First-principles data

Q: What does DFT-r2SCAN give for CuHo3GeS7 (space group No. 173) (T = 600 K)?
A: The a-axis lattice thermal conductivity is 0.99 W m⁻¹ K⁻¹, the κ_L along b is 0.99 W m⁻¹ K⁻¹ and the lattice thermal conductivity along [001] is 1.1 W m⁻¹ K⁻¹.

Q: What does DFT (LDA) give for Ga4NAs3 (space group Cm) (+2.25% shear strain between [010] and [100])?
A: The near-Fermi-level density of states (DOS, window half-width ≈ 0.2 eV) is 0.052 states/eV per atom.

Task: estimate the r²SCAN+rVV10 result for the monolayer GeSe/TiN(110) interface (remark: the sheet didn't stay whole).
Answer: energy per unit area to separate the interface into unrelaxed slabs 2.97 J/m², contact work function 3.06 eV and vacuum level change (sheet-covered minus bare surface) 1.18 eV

Q: What does DFT-r2SCAN give for the L21 GaNbCo2(1 0 0) surface (terminated by 2 Co over NbGa)?
A: The work function φ is 4.27 eV.

Task: estimate the DFT-r2SCAN result for UAg2Tl2S4 (space group No. 12).
Answer: average Bader charge of Tl 0.62 e, average Bader charge of Ag 0.36 e, average Bader charge of U 2.09 e and average Bader charge of S -1.01 e

Task: estimate the r²SCAN+rVV10 result for the CoC4N2H4Cl2(0 2 1) surface (space group No. 65) (terminated by 0.5 Cl (out of C2Cl) over 2 H, C2Cl0.5 (out of C2Cl) and CoN2).
Answer: on-site magnetic moment μ of the outermost Co atoms 2.51 Bohr magnetons

Q: What does DFT-r2SCAN give for ZnAg2Mg2Sc5 (space group No. 127)?
A: The width of the photon-energy range with hyperbolic dispersion is 0.00 eV and the mean ε2 over 800–2500 nm (interband only, no Drude term) is 37.

Task: estimate the r²SCAN+SOC result for Cs2H4TeO6 (space group No. 15).
Answer: spin splitting of the valence band 0.00 meV, linear-in-k valence-band spin-splitting parameter 0.00 eV Å, conduction-electron spin splitting 0.00 meV and linear spin-splitting coefficient of the conduction band 0.00 eV Å

Q: What does DFT-r2SCAN give for PuMgN2 (space group No. 12)?
A: The crystal binding energy relative to isolated atoms is 4.88 eV atom⁻¹, the ρ is 9.07 g/cm^3 and the E_form (SOC) is -1.288 eV atom⁻¹.

Task: estimate the r²SCAN+rVV10 result for TiHgRb2S4 (space group No. 70).
Answer: convex hull distance ΔE_hull 50 meV/atom, crystal binding energy relative to isolated atoms 3.68 eV atom⁻¹, ρ 3.91 g/cm^3 and E_form (SOC) -1.231 eV atom⁻¹

Q: What does r²SCAN+rVV10 with HSE06 band edges give for a vacant lanthanum site in LaSbS2Br2 (space group No. 14) (Wyckoff position 4e at (0.38, 0.62, 0.26)) (remark: further charges may be stable)?
A: The (-1/+1) transition level above the valence band is 0.74 eV, the (-1/+1) transition level below the conduction band is 2.25 eV, the (-3/-1) transition level above the valence band is 1.60 eV and the (-3/-1) transition level below the conduction band is 1.39 eV.

Q: What does RPA, on RPBE's structures give for the Fe6HfGe6(0001) surface (space group No. 191) (sites: 1)?
A: The adsorption energy of CH3 in the random phase approximation is 0.58 eV.